Simulation summary

Q: What does r²SCAN and r²SCAN+rVV10 give for VAu3Se4 (P-43m)?
A: The maximum polar LO phonon wavenumber is 283 1/cm.

Task: estimate the HSE06 + spin-orbit coupling result for holes in LiSbF4 (P213) (remark: The holes are so heavy that they may hop rather than move in bands, which the calculation assumes).
Answer: Seebeck coefficient α for a doping density of 1e+18/cm³ at room temperature 807 μV/K, Seebeck coefficient α for a doping density of 1e+19/cm³ at room temperature 608 μV/K, Seebeck coefficient α for a doping density of 1e+20/cm³ at room temperature 410 μV/K and Seebeck coefficient α for a doping density of 1e+21/cm³ at room temperature 208 μV/K

Task: estimate the r²SCAN+rVV10 result for Gd2K2Sb2Se9 (C2/m).
Answer: enthalpy of formation -1.20 eV atom⁻¹

Task: estimate the r²SCAN shifted to the HSE06 gap result for WTiCaBa3O9 (P63mc).
Answer: refractive index at 589 nm (E ⊥ c) 2.09 and c-axis refractive index at 589 nm 2.05

Task: estimate the r²SCAN+rVV10 result for GdRbSe2 (R-3m) (at T = 300 K).
Answer: κL 3.4 W m⁻¹ K⁻¹, isotope-pure lattice thermal conductivity (LTC) 3.5 W m⁻¹ K⁻¹, κL at 100 nm grain size 2.7 W m⁻¹ K⁻¹, lattice thermal diffusivity αL 2.6 mm²/s, volumetric specific heat at constant volume 1.31 MJ/(m³ K) and anharmonic phonon linewidth as a percentage of phonon frequency (weighted by heat capacity) 1.1

Q: What does DFT-r2SCAN give for a neutral In vacancy in YPdIn (P-62m) (In-rich) (remark: ends as Pd on In's site beside a vacancy of Pd)?
A: The unrelaxed defect formation energy is 2.33 eV and the change in net magnetisation is 0.0 μ_B.

Q: What does HSE06 + spin-orbit coupling give for ordered Hg0.5Zn0.5Te (P-4m2)?
A: The undoped thermopower at 600 K with ∇T along a is -426 μV/K, the undoped thermopower at 900 K with ∇T along a is -288 μV/K, the intrinsic Seebeck coefficient along the c axis at 600 K is -426 μV/K and the intrinsic Seebeck coefficient along the c axis at 900 K is -276 μV/K.

Task: estimate the DFT (LDA) result for the (11-20) surface of Ti4SnC2Se (P-6m2) (6.4 Å film) (remark: doubtful: it includes the strain energy of another functional's geometry).
Answer: surface energy γ 2.37 J m-2

Task: estimate the DFT-r2SCAN result for a neutral S vacancy defect (Vac_S) (site 3 of 3) in Sn2K2S5 (C2/c) (vs. pure elements, 36 atoms/cell).
Answer: E_form 1.33 eV

Task: estimate the r²SCAN+U result for Mn2Cm3Sb3O14 (R-3m).
Answer: size of the spin moment μS per curium atom with spin-orbit interaction included 6.23 μ_B and total spin magnetic moment with spin-orbit coupling 6.83 μB per formula unit

Task: estimate the DFT (LDA) result for Fe2CrCSn (P4/mmm).
Answer: average DOS within approximately ±0.2 eV of the Fermi level 0.883 states/eV per atom, spin polarization around the Fermi energy -32.93 % and maximum spin magnetic moment on a single atom 1.496 μ_B

Task: estimate the r²SCAN+rVV10 with HSE06 band edges result for PbS(100) [Fm-3m] covered by KYS2(10-14) [R-3m].
Answer: valence-band offset (KYS2 minus PbS) -1.66 eV and conduction-band offset (KYS2 minus PbS) 1.15 eV

Task: estimate the r²SCAN+U result for Cr2MgCuBa2F14 (C2/c).
Answer: Cu local moment -0.80 μ_B and Cr local moment 2.39 μ_B

Task: estimate the r²SCAN + spin-orbit coupling result for AlRh12Fe3 (P4/mmm).
Answer: magnetization due to electron spin 0.23 T

Task: estimate the r²SCAN+rVV10 result for Bi3O2S3 (C2/m).
Answer: magnetic moment per atom 0.00 μB/atom

Task: estimate the DFT-r2SCAN result for a neutral Bi vacancy in Gd2BiO2 (I4/mmm) (Bi-rich).
Answer: unrelaxed defect formation energy 1.62 eV and change in net magnetisation 0.0 μ_B

Q: What does DFT-HSE06 give for the Ca interstitial (Ca_i) in amorphous O60Al40 (site-averaged) (remark: this method failed its lab check; a learned potential made the glass)?
A: The (+1/0) charge transition level above the VBM is 4.47 eV and the (+1/0) charge transition level below the CBM is 1.00 eV.

Q: What does DFT-r2SCAN give for Ni2ScGe2Si (I4/mmm)?
A: The 4p-projected electron count per Ge site in the occupied bands is 2.8, the Ge 4p-band center vs. EF (occupied states) is -4.20 eV, the 3p-projected electron count per Si site in the occupied bands is 3.2 and the Si 3p-band center vs. EF (occupied states) is -3.61 eV.

Q: What does DFT-r2SCAN give for Nb4As3 (Cmcm)?
A: The single-crystal elastic constant C11 is 236 GPa, the single-crystal elastic constant C12 is 115 GPa, the single-crystal elastic constant C22 is 267 GPa, the single-crystal elastic constant C23 is 162 GPa and the single-crystal elastic constant C33 is 283 GPa.

Q: What does r²SCAN+U shifted to the HSE06 gap give for CrYO4 (I4122)?
A: The theoretical energy difference ΔE (absorption onset minus band gap) is 0.32 eV, the direct absorption onset at α = 10 μm⁻¹ is 2.34 eV, the direct contribution to the absorption coefficient at 589 nm is 0.00 per μm and the ideal PCE at 0.5 μm absorber thickness (direct transitions only) is 9.4 %.

Task: estimate the r²SCAN with HSE06 band edges result for a Si vacancy defect (Vac_Si) in SnTiCa2Si2O10 (P-1) (remark: further charges may be stable).
Answer: (+3/+2) charge transition level above the VBM 1.25 eV, (+3/+2) charge transition level below the CBM 3.80 eV, (+2/+1) charge transition level above the VBM 1.77 eV, (+2/+1) charge transition level below the CBM 3.28 eV, (+1/0) charge transition level above the VBM 2.07 eV and (+1/0) charge transition level below the CBM 2.97 eV

Q: What does DFT-PBEsol give for GaPt2Sc (P4/mmm) (remark: doubtful)?
A: The Fermi velocity averaged over the Fermi surface is 6.622 10⁵ m/s.

Task: estimate the DFT-r2SCAN result for La12Fe6Sn (Im-3) (remark: metallic, and in good metals electrons carry most of the heat).
Answer: B/G 2.69, vl 2.94 km s⁻¹, transverse speed of sound 1.46 km s⁻¹, average elastic wave velocity vm 1.64 km s⁻¹, T_Debye 159 K and theoretical minimum κL 0.35 W m⁻¹ K⁻¹

Task: estimate the DFT-r2SCAN result for interstitial Li (Li_i) diffusion in Y2O3 (Ia-3) (bixbyite, 1+ charge state).
Answer: migration barrier for 3D percolation 0.80 eV